Task: estimate the PBEsol result for TaNiB2 (space group Pnma).
Answer: unit cell volume (Z = 4) 150.3 Å³ and volume per atom 9.391 Å³

Task: estimate the rev-vdW-DF2 result for demicheleite-(Br) (bismuth sulfobromide) (space group Pnma).
Answer: unit cell volume (Z = 4) 328.2 Å³ and volume per atom 27.35 Å³

Task: estimate the r2SCAN result for ScCoGe (space group P-62m).
Answer: unit cell volume (9 atoms) 140.5 Å³

Q: What does MACE-MPA-0 (machine-learned potential) give for Ca2NbSnO6 (space group I4/m)?
A: The cell volume (Z = 2) is 260.6 Å³ and the volume per atom is 13.03 Å³.

Q: What does PET-MAD-S 1.6 (machine-learned potential) give for Be4Mg2SeTe5 (space group Cm)?
A: The conventional cell volume is 600.4 Å³ and the number of formula units Z is 2.

Task: estimate the r2SCAN result for Fe5B2 (space group C2/c).
Answer: unit cell volume 273.3 Å³ and number of atoms in the cell 28

Task: estimate the rVV10 result for epsilon-Ti2N (space group P42/mnm).
Answer: conventional cell volume (6 atoms) 75.46 Å³ and volume per atom 12.58 Å³

Q: What does r2SCAN give for MAX-phase Nb2CGa?
A: The unit cell volume (8 atoms) is 115.5 Å³ and the volume per atom is 14.44 Å³.

Task: estimate the PBE+D3(BJ) result for InSbSeTe2 (space group R3m).
Answer: unit cell volume (hexagonal axes, Z = 3) 434.6 Å³ and volume per atom 28.97 Å³

Q: What does PBEsol give for SiGe (space group Cmc21)?
A: The unit cell volume is 169.7 Å³ and the number of formula units Z is 4.

Q: What does r2SCAN give for NiSe (space group Pca21)?
A: The unit cell volume (8 atoms) is 156.3 Å³.

Q: What does r2SCAN give for AgHg2AlSe4 (space group I-42m)?
A: The volume of the conventional unit cell (Z = 2) is 432.1 Å³.